Calculated properties

MACE-MPA-0 (machine-learned potential) run on SnPb2O4 [Pmc21, #26] finished: volume of the unit cell = 539.1 Å³, number of atoms in the cell = 28
PET-OMat-S (machine-learned potential) run on ScAlPAs [Cm, #8] finished: volume of the unit cell = 395.8 Å³, number of atoms in the cell = 16, volume per atom = 24.74 Å³
HSE06 run on CaGa2P2 [P63/mmc, #194] finished: volume of the unit cell (Z = 2) = 210.8 Å³
MACE-MPA-0 (machine-learned potential) run on YScNi2Ga10 [Pmmm, #47] finished: volume of the unit cell = 239.6 Å³, number of formula units Z = 1
PBEsol run on Fe3Co [Cmmm, #65] finished: volume of the unit cell (8 atoms) = 87.52 Å³, volume per atom = 10.94 Å³
HSE06+D3 run on wurtzite ZnS [P63mc] finished: volume of the unit cell = 77.00 Å³, number of formula units Z = 2
r²SCAN run on In2Ga3AlAs6 [Cm, #8] finished: volume of the unit cell = 590.8 Å³, number of formula units Z = 2
PET-MAD-S 1.6 (machine-learned potential) run on MoCuAl2 [P4/mmm, #123] finished: volume of the unit cell (Z = 1) = 55.29 Å³
r²SCAN run on RhNi3 [P63/mmc] finished: volume of the unit cell = 92.12 Å³, number of formula units Z = 2
HSE06 run on ordered Rb0.75K0.25I [Cmmm, #65] finished: volume of the unit cell (16 atoms) = 802.4 Å³
r²SCAN run on YRu2Si2 [I4/mmm, #139] finished: volume of the unit cell = 166.0 Å³, number of formula units Z = 2
SevenNet-l3i5 (machine-learned potential) run on Fe3Rh [Fm-3m, #225] finished: volume of the unit cell = 204.8 Å³, number of formula units Z = 4
r²SCAN run on FeIrSn [F-43m, #216] finished: volume of the unit cell (Z = 4) = 222.1 Å³
PET-OMat-S+D3(BJ) (machine-learned potential) run on Ga2O3 [Pnma] finished: volume of the unit cell = 236.1 Å³, number of atoms in the cell = 20, volume per atom = 11.81 Å³
r²SCAN+rVV10 run on PbHg4Se2Te3 [I-4m2, #119] finished: volume of the unit cell = 689.4 Å³, number of formula units Z = 2
PBEsol run on Al3Mo13 [Amm2, #38] finished: volume of the unit cell (32 atoms) = 486.2 Å³
MACE-MPA-0 (machine-learned potential) run on CaZn5 [P6/mmm, #191] finished: volume of the unit cell (Z = 1) = 106.1 Å³
r²SCAN run on FePtAu [P4mm, #99] finished: volume of the unit cell = 272.2 Å³, number of formula units Z = 6
PET-OMAD-S (machine-learned potential) run on Ga4AlN4P [R3m, #160] finished: volume of the unit cell (hexagonal axes, Z = 3) = 380.2 Å³, volume per atom = 12.67 Å³
r²SCAN run on ZnInGaS4 [I-4, #82] finished: volume of the unit cell (Z = 2) = 314.6 Å³, volume per atom = 22.47 Å³
HSE06 run on CaAlSiH [P3m1, #156] finished: volume of the unit cell = 69.68 Å³, number of atoms in the cell = 4
PET-OMat-S (machine-learned potential) run on Ru2Ge3 [C2/c, #15] finished: volume of the unit cell = 347.3 Å³, number of formula units Z = 4
PBE0 run on Mg2KGaS4 [I-42m, #121] finished: volume of the unit cell = 374.6 Å³, number of atoms in the cell = 16
r²SCAN run on Zr6AlGaN2 [Amm2] finished: volume of the unit cell = 346.6 Å³, number of formula units Z = 2, volume per atom = 17.33 Å³
optB88-vdW run on SnGeSeTe [Pmc21, #26] finished: volume of the unit cell = 245.0 Å³, number of formula units Z = 2
r²SCAN run on rock salt LaP finished: volume of the unit cell (8 atoms) = 223.8 Å³, volume per atom = 27.97 Å³
HSE06+D3 run on Cr2SiO4 [Fddd, #70] (remark: D3 may have made this false) finished: volume of the unit cell (Z = 8) = 593.0 Å³
SevenNet-l3i5 (machine-learned potential) run on RuNiSi4 [R-3m, #166] finished: volume of the unit cell (hexagonal axes, 18 atoms) = 258.0 Å³
PBEsol run on 51R-SiC [R3m, #160] finished: volume of the unit cell (hexagonal axes) = 1056 Å³, number of atoms in the cell = 102, volume per atom = 10.35 Å³
PBEsol run on TaNbMoP3 [R3, #146] finished: volume of the unit cell (hexagonal axes) = 270.7 Å³, number of atoms in the cell = 18
r²SCAN run on Sc7O6N2 [P-1, #2] finished: volume of the unit cell (Z = 1) = 173.4 Å³, volume per atom = 11.56 Å³
r²SCAN run on Lu3InC [Pm-3m] finished: volume of the unit cell = 108.3 Å³, number of formula units Z = 1